Calculated properties

According to PBE+D3(BJ), hexagonal MgSiN₂ (P6̄m2) has a volume of the unit cell (4 atoms) of 51.58 Å³ and a volume per atom of 12.90 Å³. At the TM level, tetragonal TlInSeBr₆ (I4̄) shows a volume of the unit cell of 537.5 Å³ and a number of formula units Z of 2.